{"formula": "cubic antiperovskite Ba₃SnO", "xc": "r2SCAN+SOC", "conventional cell volume [Å³]": 163.5, "number of formula units Z": 1}
{"formula": "cubic strontium tin oxide", "sg": "Pm3̄m", "xc": "AM05", "conventional cell volume [Å³]": 67.32, "number of atoms in the cell": 5}
{"formula": "beta′-AuZn", "xc": "MACE-MPA-0 (machine-learned potential)", "conventional cell volume (Z = 1) [Å³]": 32.31}
{"formula": "half-Heusler MnPtSn", "xc": "GGA-PBEsol", "conventional cell volume [Å³]": 229.0, "number of formula units Z": 4, "volume per atom [Å³]": 19.08}
{"formula": "Cs₂NaTaSe₄", "sg": "I4̄2m", "xc": "vdW-DF3-opt1", "conventional cell volume [Å³]": 534.7, "number of formula units Z": 2}
{"formula": "Sr₂Cu₆Sn", "sg": "C2/m", "xc": "HSE", "conventional cell volume (18 atoms) [Å³]": 346.2}
{"formula": "CeCuBi", "sg": "F-43m", "xc": "GGA-PBE", "conventional cell volume (12 atoms) [Å³]": 308.7, "volume per atom [Å³]": 25.72}
{"formula": "SrPt₃In₂", "sg": "P6/mmm", "xc": "r²SCAN", "conventional cell volume (Z = 1) [Å³]": 125.5}